Calculated properties

Sc3ZrAs2 in P-4m2 by r2SCAN meta-GGA → volume of the conventional unit cell (6 atoms) 120.2 Å³
Co2InSb in No. 4 by DFT (PBE) → volume of the conventional unit cell (8 atoms) 133.8 Å³
PdIr2Si2 in No. 164 by DFT-LDA → volume of the conventional unit cell 70.85 Å³, number of atoms in the cell 5, volume per atom 14.17 Å³
FeCo2Pt in C2/m by EAM (force field) → volume of the conventional unit cell 94.87 Å³, number of formula units Z 2, volume per atom 11.86 Å³
MgHgSeTe in Pmm2 by DFT (PBE) → volume of the conventional unit cell 128.3 Å³, number of atoms in the cell 4
HfTiCN in No. 160 by r2SCAN meta-GGA → volume of the conventional unit cell (hexagonal axes, Z = 3) 131.6 Å³, volume per atom 10.97 Å³
Co5Ni in No. 6 by MACE-MPA-0 (machine-learned potential) → volume of the conventional unit cell 65.37 Å³, number of atoms in the cell 6
TiMo2SnS8 in No. 12 by PET-MAD-S 1.6 (machine-learned potential) → volume of the conventional unit cell 490.7 Å³, number of formula units Z 2, volume per atom 20.44 Å³